Calculated properties

1. Y2OS2 [Cmc21]: HSE06+D3(BJ) unit-cell volume 374.6 Å³, number of formula units Z 4
2. Pt3Pd2La [Cmmm]: PBEsol unit-cell volume (Z = 2) 217.9 Å³
3. SiC [Pbam]: r2SCAN unit-cell volume (Z = 16) 333.8 Å³
4. SnCu2O4 [Fd-3m]: MACE-MPA-0 (machine-learned potential) unit-cell volume 653.9 Å³, number of atoms in the cell 56, volume per atom 11.68 Å³
5. cubic ZnSe: LDA unit-cell volume (8 atoms) 171.5 Å³
6. K2Zr6O4N5 [C2/m]: r2SCAN unit-cell volume 495.7 Å³, number of formula units Z 2
7. Ga2EuSe4 [Fddd]: vdW-DF3-opt2 unit-cell volume (Z = 32) 5781 Å³
8. PdPtTiMg [F-43m]: HSE06 unit-cell volume 248.4 Å³, number of formula units Z 4
9. Cu2Pd5Nb [I4/mmm]: r2SCAN unit-cell volume (Z = 2) 228.3 Å³
10. SrLiNaSiO4 [I-4]: LDA unit-cell volume 182.7 Å³, number of formula units Z 2, volume per atom 11.42 Å³
11. Ru12NbTa3 [Im-3m]: HSE06 unit-cell volume (32 atoms) 457.1 Å³
12. Ti2Sb [I4/mmm]: r2SCAN unit-cell volume (6 atoms) 109.4 Å³
13. TiMoAl6 [P4/mmm]: PBEsol unit-cell volume (8 atoms) 120.6 Å³
14. Ag2Au5V [I4/mmm]: r2SCAN unit-cell volume 274.6 Å³, number of atoms in the cell 16
15. chalcopyrite SnMgAs2: r²SCAN+rVV10 unit-cell volume 437.6 Å³, number of atoms in the cell 16
16. Sr2BN2Br [R-3m]: PET-OMAD-S (machine-learned potential) unit-cell volume (hexagonal axes, Z = 3) 380.5 Å³
17. CsKAu2Se2 [Amm2]: PBEsol unit-cell volume 393.4 Å³, number of formula units Z 2
18. TiSc2Mg2 [Fmmm]: r2SCAN unit-cell volume (20 atoms) 441.2 Å³
19. K3InBr4 [I4/mmm]: r²SCAN+rVV10 unit-cell volume (Z = 2) 561.6 Å³, volume per atom 35.10 Å³
20. AuCuBa2O4 [P4/mmm]: r2SCAN unit-cell volume 134.9 Å³, number of formula units Z 1, volume per atom 16.86 Å³
21. NaO2Cl [C2/c]: MACE-MPA-0 (machine-learned potential) unit-cell volume (Z = 4) 254.7 Å³
22. FeKSi4O10 [P21212]: r²SCAN+U unit-cell volume (32 atoms) 433.3 Å³
23. Pd3CoGeSi3 [Pm]: PET-OMat-S (machine-learned potential) unit-cell volume 116.7 Å³, number of formula units Z 1
24. Tl2Se [P-3m1]: r2SCAN unit-cell volume (3 atoms) 99.83 Å³, volume per atom 33.28 Å³
25. Co5Cr [P4/mmm]: MACE-MPA-0 (machine-learned potential) unit-cell volume (6 atoms) 64.98 Å³
26. Ba3Ag2AuP3 [Cmcm]: r²SCAN+rVV10 unit-cell volume (36 atoms) 920.5 Å³
27. SnAg2Te2Se [Cmc21]: r²SCAN+rVV10 unit-cell volume (Z = 4) 745.7 Å³
28. K4Mg4As2BiSb [I4mm]: PBEsol unit-cell volume (24 atoms) 700.9 Å³
29. VZrAs [Fmmm]: r2SCAN unit-cell volume 399.3 Å³, number of atoms in the cell 24
30. TlIrTe2 [P-3m1]: r²SCAN+rVV10 unit-cell volume 109.0 Å³, number of formula units Z 1
31. Sc2SbSe [P-6m2]: optPBE-vdW unit-cell volume (Z = 1) 95.22 Å³
32. RbLaS2 [R-3m]: r²SCAN+rVV10 unit-cell volume (hexagonal axes) 364.2 Å³, number of atoms in the cell 12